MgHgGeSiAsP3 (space group P1) by r²SCAN → net magnetisation per formula unit 0.00 μB
orthorhombic HfLa2Se5 (space group Pnma, orthorhombic) by HSE06 → net magnetisation per formula unit 0.00 μB
rhombohedral InZnAsSe (space group R3m, rhombohedral) by HSE06 → net magnetisation per formula unit 0.00 μB
orthorhombic Cr2IrSbO8 (space group Cmmm, orthorhombic) by HSE06 (remark: doubtful; another spin order may be lower) → net magnetisation per formula unit 4.00 μB
orthorhombic AlPt2Mn (space group Cmmm, orthorhombic) by WC (remark: not the ground state) → net magnetic moment 4.17 μB/formula unit
monoclinic VNb2WO8 (space group Pm, monoclinic) by LDA (remark: another spin order may be lower) → total spin moment 1.65 μB per formula unit
monoclinic AlNiLa2O6 (space group C2/m, monoclinic) by PBE → magnetic moment 1.0 μB per formula unit
trigonal CrMg5As4 (space group P-3m1, trigonal) by r²SCAN+rVV10 → net magnetic moment 0.82 μB/formula unit
trigonal BeMgCaP2 (space group P3m1, trigonal) by r²SCAN → net moment 0.00 μB/formula unit
Mn2PBr (space group R3m) by PBEsol (remark: not the ground state) → net magnetisation 8.93 μB per formula unit
tetragonal Sc2La2SrO7 (space group P42/mnm, tetragonal) by HSE06 → magnetic moment 0.00 μB per formula unit
ZnTaO3 (space group P-1) by r²SCAN → magnetic moment 0.00 μB per formula unit
Y6Co4NiPd (space group I4/mmm) by mBEEF (remark: another spin order may be lower) → magnetic moment 2.41 μB/formula unit
triclinic SnRb2TeO6 (space group P-1, triclinic) by r²SCAN → net magnetisation 0.00 μB per formula unit
rhombohedral AuMn2C (space group R-3m, rhombohedral) by WC (remark: other calculations of this phase find no net moment) → total spin moment per formula unit 4.85 μB
Ag8In8OTe15 (space group C2) by HSEsol → net moment per formula unit 0.00 μB